Calculated properties

With r2SCAN, we obtain for CoPdAs (P4/nmm) a cell volume (6 atoms) of 82.20 Å³.
With PBE, we obtain for MgMn4Ge (Pmc2_1) a volume of the unit cell of 165.2 Å³ and a number of atoms in the cell of 12.
Calculations on Ga7As5Sb2 (R3m) with GFN1-xTB (tight binding) yield a conventional cell volume (hexagonal axes) of 1072 Å³ and a number of atoms in the cell of 42.
With PBE0, we obtain for cubic NiS2 a volume of the conventional unit cell (Z = 4) of 189.4 Å³.
Calculations on Sr3Fe2O5Br2 (I4/mmm) with PBEsol yield a volume of the unit cell (24 atoms) of 389.9 Å³ and a volume per atom of 16.24 Å³.
Calculations on delafossite CuInO2 (R-3m) with HSE06 yield a unit-cell volume (hexagonal axes, 12 atoms) of 164.5 Å³ and a volume per atom of 13.71 Å³.
Calculations on LiAgS (Cmme) with PBEsol yield a volume of the unit cell (12 atoms) of 222.0 Å³ and a volume per atom of 18.50 Å³.
With PET-OMAD-S (machine-learned potential), we obtain for WMo2Ru5 (Fmm2) a unit cell volume of 451.0 Å³ and a number of formula units Z of 4.
With SevenNet-l3i5 (machine-learned potential), we obtain for CdCuW2O8 (P2) a unit cell volume of 148.9 Å³ and a number of atoms in the cell of 12.
Calculations on SrCuAs (P6_3/mmc) with PBE yield a unit cell volume (Z = 2) of 136.7 Å³.
Calculations on Pt5AgP (P4/mmm) with r2SCAN yield a unit cell volume (Z = 1) of 108.8 Å³ and a volume per atom of 15.54 Å³.
With MACE-MPA-0 (machine-learned potential), we obtain for Sr2ScBiO6 (P4/mmm) a unit cell volume of 147.1 Å³, a number of formula units Z of 1 and a volume per atom of 14.71 Å³.
With HSEsol+SOC, we obtain for Ta2Al (P6_3/mmc) a volume of the conventional unit cell (Z = 2) of 99.99 Å³.
With PET-MAD-S 1.6 (machine-learned potential), we obtain for Al5P2AsN2 (I-4m2) a volume of the conventional unit cell (Z = 2) of 321.4 Å³.
With HSE06, we obtain for Ni3Sb (I4/mmm) a unit cell volume of 99.75 Å³ and a number of atoms in the cell of 8.
With r2SCANh, we obtain for Hg2SO4 (P2/c) a unit-cell volume of 235.3 Å³, a number of formula units Z of 2 and a volume per atom of 16.81 Å³.
Calculations on AgPtF6 (P-1) with HSE06 yield a unit cell volume of 115.1 Å³ and a number of atoms in the cell of 8.
With revPBE, we obtain for Cu3Zn2Pd (P-3m1) a volume of the unit cell of 81.96 Å³ and a number of atoms in the cell of 6.
With PBEsol, we obtain for La4Ga4SeS (C2/m) a volume of the conventional unit cell of 484.5 Å³ and a number of formula units Z of 2.
Calculations on KBaAlF6 (P3m1) with r2SCAN yield a unit cell volume of 122.1 Å³ and a number of atoms in the cell of 9.
Calculations on A15 Mo3Ge (Pm-3n) with PBE yield a volume of the unit cell of 121.8 Å³ and a number of atoms in the cell of 8.
With r2SCAN+rVV10, we obtain for CsInSi2S6 (I4/mcm) a unit-cell volume of 1256 Å³, a number of atoms in the cell of 40 and a volume per atom of 31.40 Å³.
Calculations on Hg2BC2 (I4/mmm) with HSE12 yield a unit-cell volume of 137.7 Å³, a number of atoms in the cell of 10 and a volume per atom of 13.77 Å³.
Calculations on Ru3GaAl2 (Cmmm) with PBEsol yield a unit cell volume of 158.8 Å³ and a number of atoms in the cell of 12.
With rev-vdW-DF2, we obtain for Ti4CN2 (I-4m2) a unit cell volume (14 atoms) of 153.7 Å³ and a volume per atom of 10.98 Å³.
Calculations on Al5N2As3 (Cm) with PET-OMAD-S (machine-learned potential) yield a conventional cell volume of 335.5 Å³, a number of formula units Z of 2 and a volume per atom of 16.77 Å³.
With N12, we obtain for Ta2TiSiC4 (P3m1) a unit cell volume (8 atoms) of 99.29 Å³ and a volume per atom of 12.41 Å³.
Calculations on CdGeAsSb (Cc) with GAM yield a unit cell volume of 495.1 Å³ and a number of formula units Z of 4.
Calculations on La3Y2Pd2 (C2/m) with r2SCAN yield a volume of the unit cell of 417.2 Å³ and a number of atoms in the cell of 14.
With BEEF-vdW, we obtain for wittichenite BiCu3S3 a cell volume V of 574.8 Å³, a number of atoms in the cell of 28 and a volume per atom of 20.53 Å³.
With r2SCAN+U, we obtain for Tl2MnGeF6 (Fm-3m) a cell volume (Z = 4) of 651.6 Å³.
Calculations on CuO (P4_2/mmc) with PBEsol yield a cell volume (4 atoms) of 42.67 Å³.